First-principles data

When holes in VOF3 (vanadyl trifluoride) [P21/c] is calculated with r2SCAN with spin–orbit coupling (remark: The holes are so heavy that they may hop rather than move in bands, which the calculation assumes), the thermoelectric power at 300 K and a carrier density of 1e+18 cm⁻³ is 811 μV K⁻¹, the thermoelectric power at 300 K and a carrier density of 1e+19 cm⁻³ is 613 μV K⁻¹, the thermoelectric power at 300 K and a carrier density of 1e+20 cm⁻³ is 415 μV K⁻¹ and the thermoelectric power at 300 K and a carrier density of 1e+21 cm⁻³ is 216 μV K⁻¹.
When electrons in AgBiSCl2 [Cmcm] is calculated with r2SCAN with spin–orbit coupling (remark: The undoped crystal's own electrons and holes change the coefficient by 10 μV/K or more up to 10¹⁸ per cm³ at 900 K, and the second set's often at heavier doping and lower temperature too. Those values hang on the gap, and on giving electrons and holes the same relaxation time. r2SCAN usually makes a gap too narrow. HSE06 gives these bands a gap of 1.55 eV), the thermoelectric power at 300 K and a carrier density of 1e+18 cm⁻³ is -508 μV K⁻¹, the thermoelectric power at 300 K and a carrier density of 1e+19 cm⁻³ is -311 μV K⁻¹, the thermoelectric power at 300 K and a carrier density of 1e+20 cm⁻³ is -131 μV K⁻¹ and the thermoelectric power at 300 K and a carrier density of 1e+21 cm⁻³ is -26 μV K⁻¹.
We ran HSE06 with spin–orbit coupling on electrons in K2SnAs2S6 [P-3] and found that its thermoelectric power at 300 K and a carrier density of 1e+18 cm⁻³ is -402 μV K⁻¹, its thermoelectric power at 300 K and a carrier density of 1e+19 cm⁻³ is -212 μV K⁻¹ and its thermoelectric power at 300 K and a carrier density of 1e+20 cm⁻³ is -70 μV K⁻¹.
When holes in 3R-molybdenum(IV) sulfide is calculated with r2SCAN with spin–orbit coupling (remark: The undoped crystal's own electrons and holes change the coefficient by 10 μV/K or more up to 10¹⁸ per cm³ at 900 K, and the second set's often at heavier doping and lower temperature too. Those values hang on the gap, and on giving electrons and holes the same relaxation time. r2SCAN usually makes a gap too narrow. HSE06 gives these bands a gap of 1.41 eV), the thermoelectric power at 300 K and a carrier density of 1e+18 cm⁻³ is 456 μV K⁻¹, the thermoelectric power at 300 K and a carrier density of 1e+19 cm⁻³ is 261 μV K⁻¹, the thermoelectric power at 300 K and a carrier density of 1e+20 cm⁻³ is 98 μV K⁻¹ and the thermoelectric power at 300 K and a carrier density of 1e+21 cm⁻³ is 25 μV K⁻¹.
When electrons in Li2TeO3 [C2/c] is calculated with HSE06 with spin–orbit coupling, the thermoelectric power at 300 K and a carrier density of 1e+18 cm⁻³ is -626 μV K⁻¹, the thermoelectric power at 300 K and a carrier density of 1e+19 cm⁻³ is -427 μV K⁻¹, the thermoelectric power at 300 K and a carrier density of 1e+20 cm⁻³ is -230 μV K⁻¹ and the thermoelectric power at 300 K and a carrier density of 1e+21 cm⁻³ is -52 μV K⁻¹.
When holes in magnesium zinc oxide (MgZn3O4) [Cm] is calculated with r2SCAN with spin–orbit coupling, the thermoelectric power at 300 K and a carrier density of 1e+18 cm⁻³ is 641 μV K⁻¹, the thermoelectric power at 300 K and a carrier density of 1e+19 cm⁻³ is 444 μV K⁻¹, the thermoelectric power at 300 K and a carrier density of 1e+20 cm⁻³ is 259 μV K⁻¹ and the thermoelectric power at 300 K and a carrier density of 1e+21 cm⁻³ is 116 μV K⁻¹.
When electrons in GaP (gallium(III) phosphide) is calculated with HSE06 with spin–orbit coupling, the thermoelectric power at 300 K and a carrier density of 1e+18 cm⁻³ is -526 μV K⁻¹, the thermoelectric power at 300 K and a carrier density of 1e+19 cm⁻³ is -329 μV K⁻¹, the thermoelectric power at 300 K and a carrier density of 1e+20 cm⁻³ is -145 μV K⁻¹ and the thermoelectric power at 300 K and a carrier density of 1e+21 cm⁻³ is -48 μV K⁻¹.
We ran HSE06 with spin–orbit coupling on electrons in K2SnCl6 [P21/c] and found that its thermoelectric power at 300 K and a carrier density of 1e+18 cm⁻³ is -436 μV K⁻¹, its thermoelectric power at 300 K and a carrier density of 1e+19 cm⁻³ is -243 μV K⁻¹, its thermoelectric power at 300 K and a carrier density of 1e+20 cm⁻³ is -86 μV K⁻¹ and its thermoelectric power at 300 K and a carrier density of 1e+21 cm⁻³ is -16 μV K⁻¹.
When electrons in strontium nickel fluoride (SrNiF6) [R-3m] is calculated with r2SCAN+U with spin–orbit coupling, the thermoelectric power at 300 K and a carrier density of 1e+18 cm⁻³ is -837 μV K⁻¹, the thermoelectric power at 300 K and a carrier density of 1e+19 cm⁻³ is -638 μV K⁻¹, the thermoelectric power at 300 K and a carrier density of 1e+20 cm⁻³ is -440 μV K⁻¹ and the thermoelectric power at 300 K and a carrier density of 1e+21 cm⁻³ is -242 μV K⁻¹.
When electrons in Ba2LuSbO6 [Fm-3m] is calculated with r2SCAN with spin–orbit coupling, the thermoelectric power at 300 K and a carrier density of 1e+18 cm⁻³ is -366 μV K⁻¹, the thermoelectric power at 300 K and a carrier density of 1e+19 cm⁻³ is -180 μV K⁻¹ and the thermoelectric power at 300 K and a carrier density of 1e+20 cm⁻³ is -53 μV K⁻¹.
When holes in copper gallium sulfide (CuGa5S8) [P-42m] is calculated with HSE06 with spin–orbit coupling, the thermoelectric power at 300 K and a carrier density of 1e+18 cm⁻³ is 677 μV K⁻¹, the thermoelectric power at 300 K and a carrier density of 1e+19 cm⁻³ is 479 μV K⁻¹, the thermoelectric power at 300 K and a carrier density of 1e+20 cm⁻³ is 282 μV K⁻¹ and the thermoelectric power at 300 K and a carrier density of 1e+21 cm⁻³ is 99 μV K⁻¹.
We ran r2SCAN with spin–orbit coupling on holes in barium copper zirconium sulfide (Ba2Cu2ZrS5) [C2/m] (remark: The undoped crystal's own electrons and holes change the coefficient by 10 μV/K or more up to 10¹⁹ per cm³ at 600 K and up to 10²⁰ at 900 K, and the second set's often at heavier doping and lower temperature too. Those values, of which some even have their sign reversed, hang on the gap, and on giving electrons and holes the same relaxation time. r2SCAN usually makes a gap too narrow. HSE06 gives these bands a gap of 0.95 eV) and found that its thermoelectric power at 300 K and a carrier density of 1e+18 cm⁻³ is 469 μV K⁻¹, its thermoelectric power at 300 K and a carrier density of 1e+19 cm⁻³ is 279 μV K⁻¹, its thermoelectric power at 300 K and a carrier density of 1e+20 cm⁻³ is 123 μV K⁻¹ and its thermoelectric power at 300 K and a carrier density of 1e+21 cm⁻³ is 64 μV K⁻¹.
We ran HSE06 with spin–orbit coupling on electrons in sodium titanium oxide (Na2TiO3) [C2/c] and found that its thermoelectric power at 300 K and a carrier density of 1e+18 cm⁻³ is -638 μV K⁻¹, its thermoelectric power at 300 K and a carrier density of 1e+19 cm⁻³ is -440 μV K⁻¹, its thermoelectric power at 300 K and a carrier density of 1e+20 cm⁻³ is -247 μV K⁻¹ and its thermoelectric power at 300 K and a carrier density of 1e+21 cm⁻³ is -90 μV K⁻¹.
We ran r2SCAN with spin–orbit coupling on holes in cubic barium chloride [Fm-3m] and found that its thermoelectric power at 300 K and a carrier density of 1e+18 cm⁻³ is 727 μV K⁻¹, its thermoelectric power at 300 K and a carrier density of 1e+19 cm⁻³ is 530 μV K⁻¹, its thermoelectric power at 300 K and a carrier density of 1e+20 cm⁻³ is 336 μV K⁻¹ and its thermoelectric power at 300 K and a carrier density of 1e+21 cm⁻³ is 172 μV K⁻¹.
We ran r2SCAN with spin–orbit coupling on electrons in Ba4OCl6 (barium oxychloride) [P63mc] and found that its thermoelectric power at 300 K and a carrier density of 1e+18 cm⁻³ is -477 μV K⁻¹, its thermoelectric power at 300 K and a carrier density of 1e+19 cm⁻³ is -292 μV K⁻¹, its thermoelectric power at 300 K and a carrier density of 1e+20 cm⁻³ is -164 μV K⁻¹ and its thermoelectric power at 300 K and a carrier density of 1e+21 cm⁻³ is -75 μV K⁻¹.
When holes in chalcopyrite-type LiPN2 is calculated with r2SCAN with spin–orbit coupling, the thermoelectric power at 300 K and a carrier density of 1e+18 cm⁻³ is 653 μV K⁻¹, the thermoelectric power at 300 K and a carrier density of 1e+19 cm⁻³ is 455 μV K⁻¹, the thermoelectric power at 300 K and a carrier density of 1e+20 cm⁻³ is 262 μV K⁻¹ and the thermoelectric power at 300 K and a carrier density of 1e+21 cm⁻³ is 107 μV K⁻¹.